A titanium-on-bismuth antisite in Bi4O12Ti3 (Pc) (2a site at (0.45, 0.25, 0.74)) was studied in r2SCAN with HSE06 band edges, where its (+/0) thermodynamic transition level above the valence band edge equals 2.95 eV and its (+/0) thermodynamic transition level below the conduction band edge equals 0.88 eV.
MoO6TaV2 (R3) (biaxial ε∥ = -1.6%, (0001) plane) was studied in PBEsol+U (remark: doubtful: the cells may differ in a second way, such as a distortion that only some of them made, so their differences needn't come from the stated change), where its net magnetization equals 0.50 μB/atom.
Within r²SCAN, Ni2ScZr3 (Pmc21) is found to have a bulk elastic modulus of 102 GPa.
C20H38N2O8 (P-1) was studied in r2SCAN+rVV10, where its per-atom electron population of the occupied C(2p) states equals 2.7, its normalized first moment of the occupied C 2p projected density of states about the VBM equals -5.22 eV, its per-atom electron population of the occupied H(1s) states equals 0.7, its normalized first moment of the occupied H 1s projected density of states about the VBM equals -5.09 eV, its per-atom electron population of the occupied O(2p) states equals 4.5 and its normalized first moment of the occupied O 2p projected density of states about the VBM equals -3.23 eV.
Within r2SCAN+rVV10, Cs2CuH3 (P63/mmc) is found to have a hull distance of 59 meV atom⁻¹, a cohesive energy (E_coh) of 2.30 eV/atom and a density of 3.89 g/cm3.
CsErI6Li2 (R-3) was studied in r2SCAN+rVV10 shifted to the HSE06 gap (remark: 4f levels left out), where its optical absorption edge at 1 μm⁻¹ (direct transitions only) equals 4.64 eV, its calculated absorption threshold measured from the band-gap energy equals 0.24 eV, its optical absorption edge at 10 μm⁻¹ (direct transitions only) equals 4.75 eV, its direct absorption coefficient at 589 nm equals 0.00 per μm and its ideal PCE at 0.5 μm absorber thickness (direct transitions only) equals 0.0 %.
Within r²SCAN, K3NiO2 (P42/mnm) is found to have a hull distance of 0.0 meV atom⁻¹, a cohesive energy (E_coh) of 3.31 eV/atom and a density of 2.74 g/cm3.
Within r2SCAN+rVV10, C30H28N4 (P-1) is found to have an average electron effective mass of 2.40 m0.
Within r²SCAN, Au4BaZn2 (I4/mmm) is found to have a per-atom electron population of the occupied Ba(5p) states of 6.0, a normalized first moment of the occupied Ba 5p projected density of states about EF of -13.36 eV, a per-atom electron population of the occupied Au(5d) states of 9.8, a normalized first moment of the occupied Au 5d projected density of states about EF of -4.55 eV, a per-atom electron population of the occupied Zn(3d) states of 10 and a normalized first moment of the occupied Zn 3d projected density of states about EF of -7.51 eV.
AuInGeSe4 (I-4) (on the lattice of AgInGeSe4) was studied in r²SCAN, where its hole effective mass mh* harmonically averaged over directions equals 0.392 m0.
CuLaSSe (P21/c) was studied in r²SCAN, where its ⟨V_Bader⟩(La) equals 20.7 Å3, its ⟨V_Bader⟩(Cu) equals 13.8 Å3, its ⟨V_Bader⟩(Se) equals 27.4 Å3 and its ⟨V_Bader⟩(S) equals 25.1 Å3.
the CuLa2O4(0 0 1) surface (Cmce) (top layer half a plane of O, then O) was studied in r²SCAN, where its surface energy γ equals 1.06 J m⁻².